At the DFT-r2SCAN level, Li2CoGeS4 [Pc] shows a S_vib(50 K) of 17.6 J/(mol K), a S_vib(100 K) of 57.6 J/(mol K), a S_vib(200 K) of 139.2 J/(mol K), a S_vib(298 K) of 204.0 J/(mol K), a S_vib(600 K) of 332.8 J/(mol K) and a S_vib(1000 K) of 432.8 J/(mol K).

According to r2SCAN+rVV10, K2NaAlP2 [Ibam] has a S_vib(50 K) of 17.4 J/(mol K), a S_vib(100 K) of 60.0 J/(mol K), a S_vib(200 K) of 134.4 J/(mol K), a S_vib(298 K) of 187.2 J/(mol K), a S_vib(600 K) of 286.8 J/(mol K) and a S_vib(1000 K) of 362.4 J/(mol K).

At the r2SCAN+U level, CsFeMo2O8 [P-3] shows a S_vib(50 K) of 42 J/(mol K), a S_vib(100 K) of 104 J/(mol K), a S_vib(200 K) of 215 J/(mol K), a S_vib(298 K) of 299 J/(mol K), a S_vib(600 K) of 475 J/(mol K) and a S_vib(1000 K) of 619 J/(mol K).

In the lab, BaSe (Fm-3m) shows a standard entropy of 89.6 J/(mol K) (298 K). According to r2SCAN+rVV10, CsCl-type barium monoselenide (BaSe) has a S_vib(50 K) of 19.0 J/(mol K), a S_vib(100 K) of 44.6 J/(mol K), a S_vib(200 K) of 76.4 J/(mol K), a S_vib(298 K) of 95.8 J/(mol K), a S_vib(600 K) of 130.2 J/(mol K) and a S_vib(1000 K) of 155.6 J/(mol K).

According to r2SCAN+rVV10, Mg4MnTe4Se [I-4] has a S_vib(50 K) of 65 J/(mol K), a S_vib(100 K) of 152 J/(mol K), a S_vib(200 K) of 285 J/(mol K), a S_vib(298 K) of 376 J/(mol K), a S_vib(600 K) of 545 J/(mol K) and a S_vib(1000 K) of 671 J/(mol K).

Measurements on Co (Fm-3m) find a standard entropy of 7.34 cal/(mol K) (β, fcc, 298 K). According to DFT-r2SCAN, Co [Fm-3m] has a S_vib(50 K) of 1.0 J/(mol K), a S_vib(100 K) of 6.1 J/(mol K), a S_vib(200 K) of 17.9 J/(mol K), a S_vib(298 K) of 26.6 J/(mol K), a S_vib(600 K) of 43.2 J/(mol K) and a S_vib(1000 K) of 55.8 J/(mol K).

At the DFT-r2SCAN level, Y2ZrO5 [Pnma] shows a S_vib(50 K) of 5.6 J/(mol K), a S_vib(100 K) of 28.8 J/(mol K), a S_vib(200 K) of 92.0 J/(mol K), a S_vib(298 K) of 148.0 J/(mol K), a S_vib(600 K) of 270.4 J/(mol K) and a S_vib(1000 K) of 368.0 J/(mol K).

According to DFT-r2SCAN, LaAuIn [P-62m] has a S_vib(50 K) of 26.4 J/(mol K), a S_vib(100 K) of 64.8 J/(mol K), a S_vib(200 K) of 112.5 J/(mol K), a S_vib(298 K) of 141.6 J/(mol K), a S_vib(600 K) of 193.5 J/(mol K) and a S_vib(1000 K) of 231.6 J/(mol K).

At the DFT-r2SCAN level, ScInF6 [R-3] shows a S_vib(50 K) of 18.4 J/(mol K), a S_vib(100 K) of 61.6 J/(mol K), a S_vib(200 K) of 142.4 J/(mol K), a S_vib(298 K) of 204.8 J/(mol K), a S_vib(600 K) of 332.0 J/(mol K) and a S_vib(1000 K) of 430.4 J/(mol K).

At the DFT-r2SCAN level, lanthanum(III) formate (La(HCO2)3) [R3m] shows a S_vib(50 K) of 17 J/(mol K), a S_vib(100 K) of 64 J/(mol K), a S_vib(200 K) of 153 J/(mol K), a S_vib(298 K) of 218 J/(mol K), a S_vib(600 K) of 363 J/(mol K) and a S_vib(1000 K) of 493 J/(mol K).

At the r2SCAN+rVV10 level, SrLaAgS3 [Pnma] shows a S_vib(50 K) of 28.2 J/(mol K), a S_vib(100 K) of 79.2 J/(mol K), a S_vib(200 K) of 160.2 J/(mol K), a S_vib(298 K) of 215.4 J/(mol K), a S_vib(600 K) of 316.8 J/(mol K) and a S_vib(1000 K) of 392.4 J/(mol K).

At the r2SCAN+rVV10 level, SnTe2Se6 [C2/m] shows a S_vib(50 K) of 60.3 J/(mol K), a S_vib(100 K) of 156.6 J/(mol K), a S_vib(200 K) of 290.7 J/(mol K), a S_vib(298 K) of 376.2 J/(mol K), a S_vib(600 K) of 530.1 J/(mol K) and a S_vib(1000 K) of 644.4 J/(mol K).

At the r2SCAN+U level, Co2Si(P2O7)2 [C2/c] shows a S_vib(50 K) of 19 J/(mol K), a S_vib(100 K) of 78 J/(mol K), a S_vib(200 K) of 210 J/(mol K), a S_vib(298 K) of 326 J/(mol K), a S_vib(600 K) of 596 J/(mol K) and a S_vib(1000 K) of 836 J/(mol K).

At the r2SCAN+U level, Fe2TeO6 [P42/mnm] shows a S_vib(50 K) of 4.5 J/(mol K), a S_vib(100 K) of 27.0 J/(mol K), a S_vib(200 K) of 89.1 J/(mol K), a S_vib(298 K) of 147.6 J/(mol K), a S_vib(600 K) of 279.0 J/(mol K) and a S_vib(1000 K) of 387.9 J/(mol K).

At the DFT-r2SCAN level, ordered ZnTe0.2Se0.8 [R3m] shows a S_vib(50 K) of 10.4 J/(mol K), a S_vib(100 K) of 28.4 J/(mol K), a S_vib(200 K) of 56.2 J/(mol K), a S_vib(298 K) of 74.8 J/(mol K), a S_vib(600 K) of 108.8 J/(mol K) and a S_vib(1000 K) of 134.0 J/(mol K).

At the DFT-r2SCAN level, Pd7Ga3 [C2/m] shows a S_vib(50 K) of 44 J/(mol K), a S_vib(100 K) of 137 J/(mol K), a S_vib(200 K) of 280 J/(mol K), a S_vib(298 K) of 373 J/(mol K), a S_vib(600 K) of 543 J/(mol K) and a S_vib(1000 K) of 670 J/(mol K).

According to DFT-r2SCAN, L12 ScIr3 [Pm-3m] has a S_vib(50 K) of 15.2 J/(mol K), a S_vib(100 K) of 51.2 J/(mol K), a S_vib(200 K) of 106.8 J/(mol K), a S_vib(298 K) of 143.6 J/(mol K), a S_vib(600 K) of 211.6 J/(mol K) and a S_vib(1000 K) of 262.4 J/(mol K).

At the r2SCAN+U level, Ca2MgFe(CO3)4 [P-1] shows a S_vib(50 K) of 18 J/(mol K), a S_vib(100 K) of 80 J/(mol K), a S_vib(200 K) of 216 J/(mol K), a S_vib(298 K) of 328 J/(mol K), a S_vib(600 K) of 582 J/(mol K) and a S_vib(1000 K) of 806 J/(mol K).

At the r2SCAN+U level, CrVMoO7 [P-1] shows a S_vib(50 K) of 15 J/(mol K), a S_vib(100 K) of 50 J/(mol K), a S_vib(200 K) of 126 J/(mol K), a S_vib(298 K) of 190 J/(mol K), a S_vib(600 K) of 332 J/(mol K) and a S_vib(1000 K) of 451 J/(mol K).

According to DFT-r2SCAN, Li4(OH)3Br [P2_1/m] has a S_vib(50 K) of 18 J/(mol K), a S_vib(100 K) of 51 J/(mol K), a S_vib(200 K) of 120 J/(mol K), a S_vib(298 K) of 184 J/(mol K), a S_vib(600 K) of 328 J/(mol K) and a S_vib(1000 K) of 449 J/(mol K).

At the r2SCAN+rVV10 level, BaSn3S6 [P2_1/m] shows a S_vib(50 K) of 45 J/(mol K), a S_vib(100 K) of 123 J/(mol K), a S_vib(200 K) of 252 J/(mol K), a S_vib(298 K) of 342 J/(mol K), a S_vib(600 K) of 510 J/(mol K) and a S_vib(1000 K) of 636 J/(mol K).

At the DFT-r2SCAN level, Ba2CuTeO6 [P-1] shows a S_vib(50 K) of 25 J/(mol K), a S_vib(100 K) of 77 J/(mol K), a S_vib(200 K) of 172 J/(mol K), a S_vib(298 K) of 246 J/(mol K), a S_vib(600 K) of 401 J/(mol K) and a S_vib(1000 K) of 524 J/(mol K).

According to DFT-r2SCAN, DyNiP [P6_3/mmc] has a S_vib(50 K) of 8.4 J/(mol K), a S_vib(100 K) of 30.0 J/(mol K), a S_vib(200 K) of 67.2 J/(mol K), a S_vib(298 K) of 93.6 J/(mol K), a S_vib(600 K) of 143.4 J/(mol K) and a S_vib(1000 K) of 180.9 J/(mol K).

According to DFT-r2SCAN, Eu2IrGa3 [P6_3/mmc] has a S_vib(50 K) of 34.2 J/(mol K), a S_vib(100 K) of 98.4 J/(mol K), a S_vib(200 K) of 189.0 J/(mol K), a S_vib(298 K) of 245.4 J/(mol K), a S_vib(600 K) of 348.6 J/(mol K) and a S_vib(1000 K) of 424.8 J/(mol K).